First-principles data

Crystal  Symmetry  Case  Functional  Remark  Result
X1-Lu2SiO5  -  O vacancy, crystallographic site 4e, x/a = 0.4, y/b = 0.7, z/c = 0.5  DD-RSH-CAM  further charges may be stable  (2+/0) level relative to the valence band maximum 4.67 eV; (2+/0) level's depth below the conduction band minimum 3.33 eV
wurtzite ZnSe  No. 186  Se-site F  HSE06  -  (+/-) level relative to the valence band maximum 2.06 eV; (+/-) level's depth below the conduction band minimum 0.39 eV
chalcopyrite BeSnP2  -  antisite Sn on the Be sublattice  DD-RSH-CAM  further charges may be stable  (2+/+) level relative to the valence band maximum 1.56 eV; (2+/+) level's depth below the conduction band minimum 0.14 eV; (+/0) level relative to the valence band maximum 1.66 eV; (+/0) level's depth below the conduction band minimum 0.04 eV
La4Bi2S9  No. 62  antisite Bi on the S sublattice, on the 4c site with fractional coordinates (0.44, 0.25, 0.21)  r2SCAN+rVV10 with HSE06 band edges  further charges may be stable  (3+/+) level relative to the valence band maximum 0.62 eV; (3+/+) level's depth below the conduction band minimum 1.09 eV; (+/-) level relative to the valence band maximum 1.09 eV; (+/-) level's depth below the conduction band minimum 0.62 eV
Ba3As2P4O16  No. 15  As interstitial  r2SCAN with HSE06 band edges  further charges may be stable  (3+/2+) level relative to the valence band maximum 2.44 eV; (3+/2+) level's depth below the conduction band minimum 3.72 eV; (2+/+) level relative to the valence band maximum 2.46 eV; (2+/+) level's depth below the conduction band minimum 3.71 eV; (+/0) level relative to the valence band maximum 2.77 eV; (+/0) level's depth below the conduction band minimum 3.40 eV
C-type Y2O3  -  defect pair of O-site N and an Y vacancy  r2SCAN  -  (4+/2+) level relative to the valence band maximum 0.01 eV; (2+/+) level relative to the valence band maximum 1.36 eV; (+/0) level relative to the valence band maximum 1.61 eV; (0/3-) level relative to the valence band maximum 2.45 eV
HfZrO4  No. 7  defect pair of Hf-site Mg and Hf-site Sc, long-range-ordered alloy  PBE0  the host may rearrange around Mg_Hf–Sc_Hf(+2); the host may rearrange around Mg_Hf–Sc_Hf(+1)  (2+/+) level relative to the valence band maximum 0.89 eV
C  Fd-3m  interstitial W  r2SCAN with HSE06 band edges  -  (2+/0) level relative to the valence band maximum 1.05 eV; (2+/0) level's depth below the conduction band minimum 4.26 eV; (0/-) level relative to the valence band maximum 3.82 eV; (0/-) level's depth below the conduction band minimum 1.49 eV; (-/2-) level relative to the valence band maximum 4.74 eV; (-/2-) level's depth below the conduction band minimum 0.57 eV
zincite (ZnO)  -  defect pair of O-site F and O-site N  r2SCAN  -  (+/0) level relative to the valence band maximum 0.25 eV
CuNbO3  No. 14  H interstitial defect  HSE06  -  (+/0) level relative to the valence band maximum 1.82 eV; (+/0) level's depth below the conduction band minimum 0.00 eV
ilmenite-type ZnGeO3  R-3  Zn on Ge's site  r2SCAN with HSE06 band edges  -  (-/2-) level relative to the valence band maximum 2.25 eV; (-/2-) level's depth below the conduction band minimum 2.17 eV
InGaZnO glass (atomic ratio In:Ga:Zn:O = 14.3:14.3:14.3:57.1)  -  In-site Pd, arithmetic mean over sites  r2SCAN  the same calculation in HSE06 failed its lab check; a learned potential made the glass  (+/0) level relative to the valence band maximum 0.36 eV; (0/-) level relative to the valence band maximum 1.11 eV; (-/2-) level relative to the valence band maximum 2.61 eV; (2-/3-) level relative to the valence band maximum 2.87 eV; (-/3-) level relative to the valence band maximum 2.79 eV
ScInO3  R-3  N on O's site  HSE06  further charges may be stable  (3+/0) level relative to the valence band maximum 1.69 eV; (3+/0) level's depth below the conduction band minimum 3.19 eV; (0/-) level relative to the valence band maximum 2.33 eV; (0/-) level's depth below the conduction band minimum 2.54 eV
Zn4P6ON12  No. 217  O vacancy  r2SCAN with HSE06 band edges  further charges may be stable  (2+/0) level relative to the valence band maximum 1.72 eV; (2+/0) level's depth below the conduction band minimum 2.91 eV
Mg2ZnSeS2  No. 36  Zn vacancy  DD-RSH-CAM  -  (4+/3+) level relative to the valence band maximum 0.30 eV; (4+/3+) level's depth below the conduction band minimum 4.39 eV; (3+/2+) level relative to the valence band maximum 0.32 eV; (3+/2+) level's depth below the conduction band minimum 4.37 eV; (2+/0) level relative to the valence band maximum 1.45 eV; (2+/0) level's depth below the conduction band minimum 3.24 eV
La3ONS2  No. 12  H interstitial defect  HSE06  -  (+/-) level relative to the valence band maximum 2.36 eV; (+/-) level's depth below the conduction band minimum 0.57 eV
Ba3S4I2  No. 15  I-site Se  r2SCAN+rVV10 with HSE06 band edges  -  (+/0) level relative to the valence band maximum 0.73 eV; (+/0) level's depth below the conduction band minimum 2.52 eV; (0/-) level relative to the valence band maximum 0.85 eV; (0/-) level's depth below the conduction band minimum 2.40 eV
Sr2ZnWO6  P21/c  O vacancy, site 4e at 0.31 0.24 0.03  r2SCAN with HSE06 band edges  The perfect crystal gains by a distortion that a defect or a carrier set off in another calculation, so it is probably unstable at 0 K, and these numbers are for the undistorted form  (2+/0) level relative to the valence band maximum 3.55 eV; (2+/0) level's depth below the conduction band minimum 1.03 eV; (0/-) level relative to the valence band maximum 3.96 eV; (0/-) level's depth below the conduction band minimum 0.62 eV
PbB4O7  No. 31  O interstitial  HSE06  -  (2+/+) level relative to the valence band maximum 0.15 eV; (2+/+) level's depth below the conduction band minimum 5.48 eV; (+/0) level relative to the valence band maximum 0.56 eV; (+/0) level's depth below the conduction band minimum 5.07 eV; (0/2-) level relative to the valence band maximum 3.08 eV; (0/2-) level's depth below the conduction band minimum 2.55 eV
chalcopyrite AgGaS2  No. 122  Ga vacancy  HSE06  further charges may be stable  (3+/+) level relative to the valence band maximum 0.03 eV; (3+/+) level's depth below the conduction band minimum 2.25 eV; (+/0) level relative to the valence band maximum 1.07 eV; (+/0) level's depth below the conduction band minimum 1.21 eV; (0/2-) level relative to the valence band maximum 1.20 eV; (0/2-) level's depth below the conduction band minimum 1.08 eV
B1 MgO  -  defect pair of Mg-site Sc and a H interstitial defect  r2SCAN  at or just beyond a band edge in HSE06  (0/-) level relative to the valence band maximum 6.12 eV
Bi3In4S10  P-1  S vacancy, site 2i at 0.37 0.52 0.9  r2SCAN with HSE06 band edges  further charges may be stable  (4+/0) level relative to the valence band maximum 0.70 eV; (4+/0) level's depth below the conduction band minimum 0.88 eV; (0/2-) level relative to the valence band maximum 1.01 eV; (0/2-) level's depth below the conduction band minimum 0.57 eV
rutile TiO2  No. 136  Ti-site Mg  DD-RSH-CAM  further charges may be stable  (0/2-) level relative to the valence band maximum 0.79 eV; (0/2-) level's depth below the conduction band minimum 3.28 eV
theta-Al2O3  -  defect pair of Al-site Ga and a H interstitial defect  r2SCAN  -  (+/-) level relative to the valence band maximum 3.45 eV